{"formula": "ZnP2Te", "sg": "R3m", "xc": "r²SCAN+D3(BJ)", "unit cell volume (hexagonal axes) [Å³]": 258.5, "number of atoms in the cell": 12}
{"formula": "VTaSc2O8", "sg": "I-4, #82", "xc": "r²SCAN+rVV10", "unit cell volume [Å³]": 254.1, "number of atoms in the cell": 24}
{"formula": "AlTa4Si", "sg": "I422, #97", "xc": "r²SCAN", "unit cell volume (12 atoms) [Å³]": 198.1, "volume per atom [Å³]": 16.51}
{"formula": "Ru2MnZr", "sg": "Fm-3m, #225", "xc": "r²SCAN", "unit cell volume [Å³]": 248.3, "number of atoms in the cell": 16}
{"formula": "LiI·H2O", "sg": "Imma, #74", "xc": "r²SCAN", "unit cell volume (20 atoms) [Å³]": 311.6}
{"formula": "Zn2Hg2MgSe5", "sg": "I-4m2, #119", "xc": "PET-OMAD-S (machine-learned potential)", "unit cell volume [Å³]": 510.6, "number of formula units Z": 2}
{"formula": "Mg2Si", "sg": "Fm-3m", "xc": "PET-OMATPES (a learned potential that was trained on r²SCAN), at its own relaxed structure and not DFT's", "unit cell volume (12 atoms) [Å³]": 254.2}
{"formula": "AuNi", "sg": "P4/mmm, #123", "xc": "EAM (force field)", "remark": "doubtful: it relaxed to a cell whose proportions differ from the given one's by over 8%", "unit cell volume (2 atoms) [Å³]": 28.05}
{"formula": "VTaO2Se2", "sg": "Cmmm", "xc": "PBEsol", "unit cell volume (12 atoms) [Å³]": 184.3}
{"formula": "PtSnS4", "sg": "P2/m, #10", "xc": "HSE06+D3", "unit cell volume [Å³]": 126.3, "number of formula units Z": 1}
{"formula": "BaCaTi2O6", "sg": "P4/mmm", "xc": "LDA", "unit cell volume [Å³]": 116.7, "number of atoms in the cell": 10, "volume per atom [Å³]": 11.67}
{"formula": "Ta2ZrB6", "sg": "R-3m, #166", "xc": "PET-OMAD-S (machine-learned potential)", "unit cell volume (hexagonal axes) [Å³]": 251.6, "number of formula units Z": 3}
{"formula": "BiTl2P2S7", "sg": "C2/c, #15", "xc": "HSEsol", "unit cell volume (Z = 8) [Å³]": 2456, "volume per atom [Å³]": 25.58}
{"formula": "AlInCu2S2Se2", "sg": "P1, #1", "xc": "MACE-MPA-0 (machine-learned potential)", "unit cell volume [Å³]": 176.2, "number of formula units Z": 1}
{"formula": "orthorhombic SiS2", "xc": "r²SCAN+rVV10", "unit cell volume [Å³]": 292.0, "number of atoms in the cell": 12}
{"formula": "In2GeTe", "sg": "I-42d", "xc": "r²SCAN+rVV10", "unit cell volume (16 atoms) [Å³]": 515.0}
{"formula": "3C-SiC", "xc": "PBEsol", "unit cell volume [Å³]": 82.69, "number of atoms in the cell": 8, "volume per atom [Å³]": 10.34}
{"formula": "GaSbSe2Te", "sg": "P3m1, #156", "xc": "HSE06+D3(BJ)", "unit cell volume [Å³]": 121.6, "number of formula units Z": 1}
{"formula": "Cs2Fe4Se3S", "sg": "Amm2", "xc": "HSE06", "unit cell volume (20 atoms) [Å³]": 408.8}
{"formula": "GaInTe3", "sg": "C2/m, #12", "xc": "PBEsol", "unit cell volume [Å³]": 610.8, "number of atoms in the cell": 20}
{"formula": "Ag2RbAsS4", "sg": "I-42m, #121", "xc": "r²SCAN", "unit cell volume [Å³]": 390.6, "number of atoms in the cell": 16}
{"formula": "Pb2P2S7", "sg": "C2, #5", "xc": "PBEsol", "unit cell volume [Å³]": 525.0, "number of atoms in the cell": 22, "volume per atom [Å³]": 23.86}
{"formula": "Cs2Pd2Sn", "sg": "R-3m", "xc": "r²SCAN+rVV10", "unit cell volume (hexagonal axes) [Å³]": 626.7, "number of formula units Z": 3, "volume per atom [Å³]": 41.78}
{"formula": "ordered W0.25Mo0.75S2", "sg": "Pmm2, #25", "xc": "PET-OMAD-S+D3(BJ) (machine-learned potential)", "unit cell volume [Å³]": 196.1, "number of atoms in the cell": 12}
{"formula": "MgSr2I6", "sg": "C2/m, #12", "xc": "r²SCAN+rVV10", "unit cell volume [Å³]": 754.7, "number of formula units Z": 2, "volume per atom [Å³]": 41.93}
{"formula": "Na2O", "sg": "P4_2/mnm, #136", "xc": "N12", "unit cell volume [Å³]": 98.08, "number of atoms in the cell": 6}
{"formula": "Au2CuSn3", "sg": "C2/m", "xc": "PET-MAD-S 1.6 (machine-learned potential)", "unit cell volume [Å³]": 516.4, "number of formula units Z": 4, "volume per atom [Å³]": 21.52}
{"formula": "GeZrO3", "sg": "Pm-3m, #221", "xc": "r²SCAN", "unit cell volume [Å³]": 69.35, "number of atoms in the cell": 5}
{"formula": "Bi4Cu2Mg2Ba3", "sg": "P-3m1, #164", "xc": "r²SCAN", "unit cell volume [Å³]": 354.6, "number of atoms in the cell": 11}
{"formula": "Cs2Pd2PtSe4", "sg": "Fmmm", "xc": "r²SCAN", "unit cell volume [Å³]": 1068, "number of atoms in the cell": 36}
{"formula": "Ir2V3Ti3", "sg": "Pmm2, #25", "xc": "r²SCAN", "unit cell volume [Å³]": 115.8, "number of formula units Z": 1, "volume per atom [Å³]": 14.48}
{"formula": "Rb2NpF7", "sg": "C2/c", "xc": "r²SCAN", "unit cell volume (Z = 4) [Å³]": 650.0}